Computed values

Task: estimate the r2SCAN+rVV10 result for Ag$_2$EuSe$_4$Sn (space group I222).
Answer: unit cell volume (Z = 2) 414.7 Å³

Task: estimate the PBE result for AgFeLa$_2$O$_6$ (space group P2$_1$/c).
Answer: conventional cell volume 265.8 Å³ and number of formula units Z 2

Task: estimate the HSE06 result for AsCdGeP (space group I2$_1$2$_1$2$_1$).
Answer: conventional cell volume (16 atoms) 381.4 Å³

Q: What does PET-MAD-S 1.6 (machine-learned potential) give for Na$_2$Pt$_3$Te$_4$ (space group Fmmm)?
A: The volume of the unit cell is 959.5 Å³, the number of formula units Z is 4 and the volume per atom is 26.65 Å³.

Task: estimate the r2SCAN+rVV10 result for Cl$_2$ILu$_3$O$_3$ (space group C2/m).
Answer: unit cell volume 724.3 Å³ and number of atoms in the cell 36

Task: estimate the PBE result for Hg$_2$PdZn (space group Pmm2).
Answer: cell volume V 74.87 Å³ and number of formula units Z 1

Q: What does PBEsol give for Al8C2S5O3 (space group P1)?
A: The volume of the unit cell is 290.6 Å³ and the number of formula units Z is 1.

Q: What does r2SCAN+U+rVV10 give for monoclinic Mn₃O₅(OH) (space group Cm)?
A: The conventional cell volume is 183.2 Å³, the number of atoms in the cell is 20 and the volume per atom is 9.160 Å³.

Task: estimate the r2SCAN+rVV10 result for Br$_8$CaGe$_3$ (space group R$\bar{3}$m).
Answer: volume of the conventional unit cell (hexagonal axes, 36 atoms) 1074 Å³ and volume per atom 29.83 Å³

Q: What does r2SCAN give for PtSnSr (space group P4/nmm)?
A: The cell volume is 162.3 Å³, the number of formula units Z is 2 and the volume per atom is 27.05 Å³.

Q: What does r2SCAN+rVV10 give for Ag$_6$Cl$_{12}$Nb (space group R$\bar{3}$)?
A: The unit cell volume (hexagonal axes) is 1332 Å³ and the number of atoms in the cell is 57.

Task: estimate the SevenNet-0 (machine-learned potential) result for W2MoGe2Si4 (space group Fmm2).
Answer: volume of the conventional unit cell (Z = 4) 514.4 Å³ and volume per atom 14.29 Å³

Q: What does r2SCAN give for B$_2$Fe$_3$ (space group P4/mbm)?
A: The unit cell volume is 88.40 Å³ and the number of formula units Z is 2.

Q: What does PET-OMat-S (machine-learned potential) give for Co$_4$NiPd$_3$ (space group R$\bar{3}$m)?
A: The volume of the conventional unit cell (hexagonal axes, 24 atoms) is 305.8 Å³ and the volume per atom is 12.74 Å³.

Task: estimate the r2SCAN result for Ca$_2$LaNSn (space group P4/mmm).
Answer: unit cell volume (Z = 1) 122.6 Å³ and volume per atom 24.51 Å³

Task: estimate the r2SCAN+rVV10 result for As$_2$CuLi$_5$ (space group Pmma).
Answer: conventional cell volume 243.0 Å³, number of atoms in the cell 16 and volume per atom 15.19 Å³